Simulation summary

Hf4C2TeS in P-6m2, #187 was studied in r2SCAN meta-GGA, where its absorption cross section per particle volume (C_abs/V) for a small sphere immersed in water, 400 to 700 nm equals 20 μm²/μm³ and its absorption cross section per particle volume (C_abs/V) for a small sphere immersed in water, 700 to 1350 nm equals 5.2 μm²/μm³.

Within MS2, monoclinic Cu2GeS3 in Cc is found to have a C33 of 136 GPa, a C44 of 28.7 GPa and a C66 of 38.9 GPa.

Hf6RuZn5 in Cmmm, #65 was studied in r2SCAN meta-GGA, where its Drude plasma energy ħΩ_p equals 1.56 eV, its root-mean-square Fermi velocity equals 2.91 ×10⁵ m/s, its product of resistivity and mean free path equals 62.4 ×10⁻¹⁶ Ω m², its lowest free-carrier plasma energy equals 1.21 eV, its largest principal plasma frequency equals 1.72 eV and its best-axis ρλ equals 51.6 ×10⁻¹⁶ Ω m².

Within r2SCAN meta-GGA, a neutral K vacancy in KTaP2O6(P2O7) in P212121 (K-rich) is found to have a ΔEf without atomic relaxation of 7.50 eV and a ΔM_net of 1 μ_B.

LaB2O4Br in P-1 was studied in r2SCAN shifted to the HSE06 gap, where its refractive index at 35° from [001] at a wavelength of 589 nm equals 1.81, its refractive index at 589 nm in a direction 52° from the a axis equals 1.83 and its refractive index at 589 nm in a direction 39° from the a axis equals 1.84.

Within HSE06 hybrid DFT, Fr2In4O7 in P-31m, #162 is found to have a theoretical energy band gap of 2.76 eV.

Within r2SCAN meta-GGA, BaMgGa3 in Cmcm, #63 is found to have an enthalpy of formation of -0.36 eV/atom.

TaRu3Si2 in P4/mmm, #123 was studied in r2SCAN meta-GGA, where its reflectance (λ = 450 nm) equals 45 %, its reflectance (λ = 550 nm) equals 47 %, its reflectance (λ = 633 nm) equals 42 % and its reflectance (λ = 650 nm) equals 40 %.